{"compound": "CoZn₄", "space_group": "I4/m", "method": "DFT (r2SCAN)", "R at λ = 450 nm [%]": 64, "R at λ = 550 nm [%]": 60, "R at λ = 633 nm [%]": 61, "R at λ = 650 nm [%]": 61}
{"compound": "Sr₂AuIn₈", "space_group": "P4/mmm", "method": "DFT (r2SCAN)", "R at λ = 450 nm [%]": 73, "R at λ = 550 nm [%]": 75, "R at λ = 633 nm [%]": 77, "R at λ = 650 nm [%]": 78}
{"compound": "Y₃AlC₃", "space_group": "Pmma", "method": "r2SCAN+rVV10", "R at λ = 450 nm [%]": 40, "R at λ = 550 nm [%]": 41, "R at λ = 633 nm [%]": 40, "R at λ = 650 nm [%]": 40}
{"compound": "Y3Cu2Ag", "space_group": "P4/mmm", "method": "DFT (r2SCAN)", "R at λ = 450 nm [%]": 35, "R at λ = 550 nm [%]": 39, "R at λ = 633 nm [%]": 50, "R at λ = 650 nm [%]": 53}
{"compound": "Ca₂Sc₄As₃O₂", "space_group": "I4/mmm", "method": "DFT (r2SCAN)", "R at λ = 450 nm [%]": 27, "R at λ = 550 nm [%]": 20, "R at λ = 633 nm [%]": 18, "R at λ = 650 nm [%]": 19}
{"compound": "Sr₂Cu₂Ag", "space_group": "Immm", "method": "DFT (r2SCAN)", "R at λ = 450 nm [%]": 52, "R at λ = 550 nm [%]": 60, "R at λ = 633 nm [%]": 63, "R at λ = 650 nm [%]": 63}
{"compound": "ordered CaPd₂As₁.₅P₀.₅", "space_group": "P4̄m2", "method": "DFT (r2SCAN)", "R at λ = 450 nm [%]": 29, "R at λ = 550 nm [%]": 56, "R at λ = 633 nm [%]": 66, "R at λ = 650 nm [%]": 68}
{"compound": "Y₄AsTeSe₂", "space_group": "P2/m", "method": "r2SCAN+rVV10", "R at λ = 450 nm [%]": 19, "R at λ = 550 nm [%]": 15, "R at λ = 633 nm [%]": 36, "R at λ = 650 nm [%]": 43}
{"compound": "Pd₈InSi₂", "space_group": "C2/m", "method": "DFT (r2SCAN)", "R at λ = 450 nm [%]": 49, "R at λ = 550 nm [%]": 56, "R at λ = 633 nm [%]": 61, "R at λ = 650 nm [%]": 62}
{"compound": "Zr₁₀Al₃Sb₃", "space_group": "P6̄2m", "method": "DFT (r2SCAN)", "R at λ = 450 nm [%]": 47, "R at λ = 550 nm [%]": 55, "R at λ = 633 nm [%]": 53, "R at λ = 650 nm [%]": 53}
{"compound": "ScRu₂Ga₂", "space_group": "P4/mbm", "method": "DFT (r2SCAN)", "R at λ = 450 nm [%]": 43, "R at λ = 550 nm [%]": 58, "R at λ = 633 nm [%]": 58, "R at λ = 650 nm [%]": 58}
{"compound": "HfNiRuAl", "space_group": "F4̄3m", "method": "DFT (r2SCAN)", "R at λ = 450 nm [%]": 43, "R at λ = 550 nm [%]": 41, "R at λ = 633 nm [%]": 43, "R at λ = 650 nm [%]": 43}
{"compound": "Zr2PdGa", "space_group": "P4/mmm", "method": "DFT (r2SCAN)", "R at λ = 450 nm [%]": 40, "R at λ = 550 nm [%]": 54, "R at λ = 633 nm [%]": 62, "R at λ = 650 nm [%]": 63}
{"compound": "Ba₂RhPdGe", "space_group": "P4/nmm", "method": "DFT (r2SCAN)", "R at λ = 450 nm [%]": 42, "R at λ = 550 nm [%]": 40, "R at λ = 633 nm [%]": 41, "R at λ = 650 nm [%]": 40}
{"compound": "Ce6Mg23P", "space_group": "Fm-3m", "method": "DFT (r2SCAN)", "R at λ = 450 nm [%]": 62, "R at λ = 550 nm [%]": 58, "R at λ = 633 nm [%]": 62, "R at λ = 650 nm [%]": 63}
{"compound": "La2Pd3Ge2", "space_group": "C2/m", "method": "DFT (r2SCAN)", "R at λ = 450 nm [%]": 49, "R at λ = 550 nm [%]": 47, "R at λ = 633 nm [%]": 51, "R at λ = 650 nm [%]": 52}
{"compound": "In₅Te", "space_group": "Cm", "method": "DFT (r2SCAN)", "R at λ = 450 nm [%]": 74, "R at λ = 550 nm [%]": 74, "R at λ = 633 nm [%]": 73, "R at λ = 650 nm [%]": 73}
{"compound": "GdPd₂Ge₂", "space_group": "I4/mmm", "method": "DFT (r2SCAN)", "R at λ = 450 nm [%]": 38, "R at λ = 550 nm [%]": 46, "R at λ = 633 nm [%]": 54, "R at λ = 650 nm [%]": 56}
{"compound": "V3B2", "space_group": "P4/mbm", "method": "DFT (r2SCAN)", "R at λ = 450 nm [%]": 51, "R at λ = 550 nm [%]": 52, "R at λ = 633 nm [%]": 55, "R at λ = 650 nm [%]": 55}
{"compound": "Sc₆FeSn₂", "space_group": "P6̄2m", "method": "DFT (r2SCAN)", "R at λ = 450 nm [%]": 43, "R at λ = 550 nm [%]": 46, "R at λ = 633 nm [%]": 46, "R at λ = 650 nm [%]": 47}
{"compound": "CaMgAu", "space_group": "P6̄2m", "method": "DFT (r2SCAN)", "R at λ = 450 nm [%]": 65, "R at λ = 550 nm [%]": 72, "R at λ = 633 nm [%]": 71, "R at λ = 650 nm [%]": 71}
{"compound": "Y₂TiRh₄As₃", "space_group": "P4̄m2", "method": "DFT (r2SCAN)", "R at λ = 450 nm [%]": 49, "R at λ = 550 nm [%]": 50, "R at λ = 633 nm [%]": 49, "R at λ = 650 nm [%]": 48}
{"compound": "Pt₅ZnBi", "space_group": "P4/mmm", "method": "DFT (r2SCAN)", "R at λ = 450 nm [%]": 65, "R at λ = 550 nm [%]": 68, "R at λ = 633 nm [%]": 68, "R at λ = 650 nm [%]": 67}
{"compound": "YPt₂Al₃", "space_group": "C2/m", "method": "DFT (r2SCAN)", "R at λ = 450 nm [%]": 39, "R at λ = 550 nm [%]": 55, "R at λ = 633 nm [%]": 66, "R at λ = 650 nm [%]": 67}